DFT results

With PBEsol, we obtain for SrIn$_2$PbCl$_6$ (space group R3, No. 146) a lowest optical phonon frequency at Γ (imaginary shown as negative) of 43.99 cm^-1. Calculations on PdPtNi$_2$GeSi (space group P4mm, No. 99) (uniaxial strain ∥ [110]: -2.4%) with MACE-MPA-0 (machine-learned potential) yield a lowest optical phonon frequency at Γ (imaginary shown as negative) of 78.29 cm^-1. Calculations on Hf4AlC2As (space group P-6m2) with PBEsol yield a lowest optical phonon frequency at Γ (imaginary shown as negative) of 64.01 cm^-1, a phonon resistivity ρ$_{ph}$ perpendicular to c at T = 300 K of 21.53 μΩ cm, a c-axis resistivity due to electron-phonon scattering at 300 K of 54.59 μΩ cm, an electron-phonon coupling parameter of 0.393 and a 300 K electron mean free path of 6.061 nm. Calculations on B$_4$N$_3$P (space group Cm, No. 8) with PBEsol yield a lowest optical phonon frequency at Γ (imaginary shown as negative) of 300.4 cm^-1. Calculations on AgZnVO$_4$ (space group I$\bar{4}$, No. 82) (+0.8% biaxial strain parallel to (100)) with HSE06 yield a lowest optical phonon frequency at Γ (imaginary shown as negative) of 59.36 cm^-1. With EAM (force field), we obtain for CoPt2Cu (space group R3m) a lowest optical phonon frequency at Γ (imaginary shown as negative) of 60.50 cm^-1. Calculations on ZrGeSb (space group P4/nmm, No. 129) (uniaxial strain ∥ [001]: +1%) with r2SCAN yield a lowest optical phonon frequency at Γ (imaginary shown as negative) of 96.77 cm^-1. Calculations on BaBi$_2$Al$_2$O$_7$ (space group R32, No. 155) (+0.75% biaxial strain parallel to (0001)) with MACE-MPA-0 (machine-learned potential) yield a lowest optical phonon frequency at Γ (imaginary shown as negative) of -47.42 cm^-1. With PET-OMAD-S (machine-learned potential), we obtain for Zr$_2$NbIr (space group Ama2, No. 40) a lowest optical phonon frequency at Γ (imaginary shown as negative) of 94.20 cm^-1. With PBEsol, we obtain for Zr$_2$As (space group P4/nmm, No. 129) a lowest optical phonon frequency at Γ (imaginary shown as negative) of 93.08 cm^-1. Calculations on Cd$_2$HgSe$_2$Te (space group P3m1, No. 156) with PBEsol yield a lowest optical phonon frequency at Γ (imaginary shown as negative) of 22.88 cm^-1, a reflectance R at λ = 589 nm of 32.71 %, a 589 nm refractive index of 3.398, a 589 nm extinction coefficient of 0.925, a 193 nm refractive index of 1.818 and a 193 nm extinction coefficient of 1.952. With PET-OMat-S (machine-learned potential), we obtain for Ga$_2$NAs (space group P$\bar{4}$m2, No. 115) a lowest optical phonon frequency at Γ (imaginary shown as negative) of 61.96 cm^-1. With LDA, we obtain for HgGeS (space group P3m1) (-2.4% biaxial strain in the (0001) plane) a lowest optical phonon frequency at Γ (imaginary shown as negative) of 17.85 cm^-1. With r2SCAN, we obtain for LiTlZrF$_6$ (space group P312, No. 149) (-3% biaxial strain parallel to (0001)) a lowest optical phonon frequency at Γ (imaginary shown as negative) of 49.40 cm^-1, a mean clamped-ion dielectric constant of 2.331, a directionally averaged long-wavelength refractive index of 1.527 and a n$_e$ − n$_o$ of 0.031. With r2SCAN+D4, we obtain for AlInO2 (space group I4mm) (+1% uniaxial strain along [110]) a lowest optical phonon frequency at Γ (imaginary shown as negative) of 206.1 cm^-1, a mean clamped-ion dielectric constant of 4.437 and a directionally averaged long-wavelength refractive index of 2.106. With PBEsol, we obtain for Cu2Tl2STe3 (space group C2) a lowest optical phonon frequency at Γ (imaginary shown as negative) of 39.30 cm^-1. Calculations on HfNbSnC (space group P$\bar{3}$m1, No. 164) with HSE06 yield a lowest optical phonon frequency at Γ (imaginary shown as negative) of 66.02 cm^-1. Calculations on InGaAlAs$_3$ (space group Cc, No. 9) (in the InGaAlP$_3$ lattice) with r2SCAN yield a lowest optical phonon frequency at Γ (imaginary shown as negative) of 43.67 cm^-1, a mean clamped-ion dielectric constant of 9.605 and a directionally averaged long-wavelength refractive index of 3.099. With PET-OMat-S (machine-learned potential), we obtain for InGa$_4$PBi$_4$ (space group R3m, No. 160) a lowest optical phonon frequency at Γ (imaginary shown as negative) of 20.47 cm^-1. With PBEsol, we obtain for Ti4S3O3 (space group C2) a lowest optical phonon frequency at Γ (imaginary shown as negative) of 40.52 cm^-1. Calculations on AgTaCl$_6$ (space group R$\bar{3}$, No. 148) (pressurized to 0.5 GPa) with HISS yield a lowest optical phonon frequency at Γ (imaginary shown as negative) of 41.69 cm^-1. Calculations on C$_{28}$H$_{12}$F$_4$N$_4$O$_2$S$_2$ (space group P$\bar{1}$, No. 2) (pressurized to 1 GPa) with r2SCAN+D3(BJ) yield a lowest optical phonon frequency at Γ (imaginary shown as negative) of 57.15 cm^-1. Calculations on CoNiSn4 (space group R-3m) with HSE12s yield a lowest optical phonon frequency at Γ (imaginary shown as negative) of 79.82 cm^-1. Calculations on TiPdGe (space group F$\bar{4}$3m, No. 216) (biaxially strained by +1.5% in the (110) plane, cell otherwise fixed) with PET-OMat-S (machine-learned potential) yield a lowest optical phonon frequency at Γ (imaginary shown as negative) of 189.2 cm^-1. With PBEsol, we obtain for Ca2MgPd2 (space group Immm) a lowest optical phonon frequency at Γ (imaginary shown as negative) of 95.53 cm^-1. Calculations on TiCo2Ni (space group P4/mmm) with PBEsol yield a lowest optical phonon frequency at Γ (imaginary shown as negative) of 197.4 cm^-1. Calculations on VRe$_2$ (space group Fd$\bar{3}$m, No. 227) with MACE-MPA-0 (machine-learned potential) yield a lowest optical phonon frequency at Γ (imaginary shown as negative) of -39.05 cm^-1. With HSE06, we obtain for ZrTi2AgN (space group P4/mmm) (+2% uniaxial strain along [110], other dimensions held) a lowest optical phonon frequency at Γ (imaginary shown as negative) of 115.6 cm^-1. Calculations on Ca$_2$VAsO$_7$ (space group Cm, No. 8) with r2SCAN+D3(BJ) yield a lowest optical phonon frequency at Γ (imaginary shown as negative) of 107.1 cm^-1, a mean clamped-ion dielectric constant of 3.176 and a directionally averaged long-wavelength refractive index of 1.782. Calculations on Ru$_2$AuAl$_3$ (space group P4/mmm, No. 123) with PET-OMat-S (machine-learned potential) yield a lowest optical phonon frequency at Γ (imaginary shown as negative) of 72.31 cm^-1. With r2SCAN, we obtain for ceria (cerium dioxide) (space group Fm$\bar{3}$m, No. 225) (biaxially strained by -4.5% in the (110) plane, cell otherwise fixed) a lowest optical phonon frequency at Γ (imaginary shown as negative) of 330.0 cm^-1, a mean clamped-ion dielectric constant of 6.662 and a directionally averaged long-wavelength refractive index of 2.581. Experimentally, unstrained CeO2 (fluorite, Fm-3m) has an electronic permittivity of 5.31 and a refractive index of 2.2 (infrared). Calculations on Mg$_2$CdZnTe$_4$ (space group Pmm2, No. 25) with PBEsol yield a lowest optical phonon frequency at Γ (imaginary shown as negative) of 33.88 cm^-1, a mean clamped-ion dielectric constant of 7.093 and a directionally averaged long-wavelength refractive index of 2.663.